compound & space group & system & functional & remark & highest zone-center phonon frequency [cm⁻¹] \\
\hline
D03 Fe$_3$Ga & - & - & SevenNet-l3i5 (machine-learned potential) & without LO-TO splitting & 238 \\
Mo$_5$Ta$_2$ & I4/mmm, No. 139 & - & PBEsol & without LO-TO splitting & 269 \\
AlW$_2$ & P$\bar{3}$m1, No. 164 & - & PBEsol & without LO-TO splitting & 308 \\
Ca$_2$Sr$_5$ & C2/m, No. 12 & - & PBEsol & without LO-TO splitting & 123 \\
BeCdGe2As4 & I-4 & - & r2SCAN & without LO-TO splitting & 470 \\
Al$_6$Co$_5$Ir & Cmmm, No. 65 & - & SevenNet-l3i5 (machine-learned potential) & without LO-TO splitting & 390 \\
Br$_2$H$_6$MgN$_2$ & Pnma, No. 62 & - & r2SCAN+rVV10 & without LO-TO splitting & 3520 \\
CdCu$_2$S$_4$Si & Pc, No. 7 & in the Cu$_2$ZnSiS$_4$ lattice & HSE06 & without LO-TO splitting & 562 \\
K2NiF4-type Ca$_2$O$_4$Si & - & - & r2SCAN & without LO-TO splitting & 742 \\
CuLuO$_2$ & P6$_3$/mmc, No. 194 & - & BEEF-vdW & without LO-TO splitting & 699 \\
Fe$_2$O$_{13}$V$_4$ & P2$_1$/c, No. 14 & - & r2SCAN+U & without LO-TO splitting & 1031 \\
O$_6$PSrV & P2$_1$/c, No. 14 & - & r2SCAN & without LO-TO splitting & 1143 \\